| formula | symmetry | method | result | measured |
|---|---|---|---|---|
| CaSc2Ni9 | R-3m | DFT-r2SCAN | formation energy relative to the convex hull 0.0 meV atom⁻¹; cohesion energy 4.65 eV/atom; density of states at the Fermi level 0.71 per eV per atom; γ_band 20.2 mJ/(mol K²); density 6.86 g/cm^3 | - |
| Sr2Pd2Zn15 | R-3m | DFT-r2SCAN | formation energy relative to the convex hull 36 meV atom⁻¹; cohesion energy 2.07 eV/atom; density of states at the Fermi level 0.27 per eV per atom; γ_band 12.0 mJ/(mol K²); density 7.27 g/cm^3 | - |
| HfZrFeCo | F-43m | DFT-r2SCAN | formation energy relative to the convex hull 53 meV atom⁻¹; cohesion energy 5.59 eV/atom; density of states at the Fermi level 0.45 per eV per atom; γ_band 4.28 mJ/(mol K²); density 9.97 g/cm^3; DFT+SOC formation energy -0.235 eV/atom | - |
| Ni5Pt3 | Cmmm | DFT-r2SCAN | formation energy relative to the convex hull 13 meV atom⁻¹; cohesion energy 5.14 eV/atom; density of states at the Fermi level 1.24 per eV per atom; γ_band 23.44 mJ/(mol K²); density 14.54 g/cm^3; DFT+SOC formation energy -0.091 eV/atom | - |
| Ca2NiZn4Ga3 | P-4m2 | DFT-r2SCAN | formation energy relative to the convex hull 93 meV atom⁻¹; cohesion energy 2.65 eV/atom; density of states at the Fermi level 0.43 per eV per atom; γ_band 10.1 mJ/(mol K²); density 5.58 g/cm^3 | - |
| MgNiRhSn | F-43m | DFT-r2SCAN | formation energy relative to the convex hull 52 meV atom⁻¹; cohesion energy 4.17 eV/atom; density of states at the Fermi level 0.66 per eV per atom; γ_band 6.24 mJ/(mol K²); density 8.41 g/cm^3; DFT+SOC formation energy -0.403 eV/atom | - |
| CaRuIrP2 | P3221 | DFT-r2SCAN | formation energy relative to the convex hull 43 meV atom⁻¹; cohesion energy 5.44 eV/atom; density of states at the Fermi level 0.32 per eV per atom; γ_band 3.80 mJ/(mol K²); density 7.45 g/cm^3; DFT+SOC formation energy -0.975 eV/atom | - |
| V4Mo3Ru | Pmmm | DFT-r2SCAN | formation energy relative to the convex hull 3 meV atom⁻¹; cohesion energy 5.47 eV/atom; density of states at the Fermi level 0.50 per eV per atom; γ_band 9.44 mJ/(mol K²); density 8.76 g/cm^3 | - |
| B82-Zr2Al | P63/mmc | DFT-r2SCAN | formation energy relative to the convex hull 11 meV atom⁻¹; cohesion energy 5.38 eV/atom; density of states at the Fermi level 0.84 per eV per atom; γ_band 5.97 mJ/(mol K²); density 5.64 g/cm^3 | Zr2Al (phase not stated): density = 5.654 g/cm³ (X-ray density) |
| Sc6Ir5Cu | Cmmm | DFT-r2SCAN | formation energy relative to the convex hull 4 meV atom⁻¹; cohesion energy 6.30 eV/atom; density of states at the Fermi level 0.41 per eV per atom; γ_band 11.6 mJ/(mol K²); density 10.78 g/cm^3; DFT+SOC formation energy -0.976 eV/atom | - |
| SrIrPdSn2 | P4/nmm | DFT-r2SCAN | formation energy relative to the convex hull 12 meV atom⁻¹; cohesion energy 4.55 eV/atom; density of states at the Fermi level 0.34 per eV per atom; γ_band 4.05 mJ/(mol K²); density 9.18 g/cm^3; DFT+SOC formation energy -0.625 eV/atom | - |
| CoPd2Al2 | Cmmm | DFT-r2SCAN | formation energy relative to the convex hull 115 meV atom⁻¹; cohesion energy 4.65 eV/atom; density of states at the Fermi level 0.26 per eV per atom; γ_band 3.05 mJ/(mol K²); density 7.96 g/cm^3 | - |